DFT results

Task: estimate the r²SCAN result for Ni₅InSe₈ (space group F-43m, cubic).
Answer: hull distance 58 meV atom⁻¹, energy of cohesion 3.64 eV per atom, density of states at the Fermi energy 0.37 per eV per atom, bare Sommerfeld coefficient 12.2 mJ/(mol K²) and density 6.26 g/cm3

Task: estimate the r²SCAN+U result for Tl₅U₂Br₁₂ (space group C2/m, monoclinic).
Answer: hull distance 98 meV atom⁻¹, density of states at the Fermi energy 0.37 per eV per atom, bare Sommerfeld coefficient 16.7 mJ/(mol K²), density 5.28 g/cm3 and Fermi-level DOS including spin-orbit effects 0.43 per eV per atom

Task: estimate the r²SCAN result for LaCo₂P₂ (space group P4/nmm, tetragonal).
Answer: hull distance 72 meV atom⁻¹, energy of cohesion 4.97 eV per atom, density of states at the Fermi energy 0.49 per eV per atom, bare Sommerfeld coefficient 5.80 mJ/(mol K²) and density 7.03 g/cm3
In the lab, LaCo2P2 (I4/mmm) shows a Sommerfeld coefficient of 19 mJ/(mol K²) (single crystal, C/T vs T^2 plot).

Task: estimate the r²SCAN result for Y3Tl5 (space group Cmcm).
Answer: hull distance 0.0 meV atom⁻¹, energy of cohesion 3.26 eV per atom, density of states at the Fermi energy 0.49 per eV per atom, bare Sommerfeld coefficient 9.28 mJ/(mol K²), density 10.03 g/cm3 and E_form (SOC) -0.474 eV per atom

Q: What does r²SCAN give for LaAu₂In₃ (space group C2/m, monoclinic)?
A: The hull distance is 31 meV atom⁻¹, the energy of cohesion is 3.59 eV per atom, the density of states at the Fermi energy is 0.31 per eV per atom, the bare Sommerfeld coefficient is 4.32 mJ/(mol K²), the density is 10.04 g/cm3 and the E_form (SOC) is -0.608 eV per atom.

Q: What does r²SCAN give for Ni₁₄IrSn (space group Amm2, orthorhombic)?
A: The hull distance is 81 meV atom⁻¹, the energy of cohesion is 4.68 eV per atom, the density of states at the Fermi energy is 1.11 per eV per atom, the bare Sommerfeld coefficient is 41.8 mJ/(mol K²), the density is 10.27 g/cm3 and the E_form (SOC) is 0.044 eV per atom.

Task: estimate the r²SCAN result for Ca₈Ir₂Sn (space group C2, monoclinic).
Answer: hull distance 89 meV atom⁻¹, energy of cohesion 3.46 eV per atom, density of states at the Fermi energy 0.53 per eV per atom, bare Sommerfeld coefficient 13.6 mJ/(mol K²), density 3.95 g/cm3 and E_form (SOC) -0.339 eV per atom

Q: What does r²SCAN+U give for AgCrNpO6 (space group P-31c)?
A: The hull distance is 112 meV atom⁻¹, the density of states at the Fermi energy is 0.15 per eV per atom, the bare Sommerfeld coefficient is 3.15 mJ/(mol K²), the density is 7.33 g/cm3 and the Fermi-level DOS including spin-orbit effects is 0.15 per eV per atom.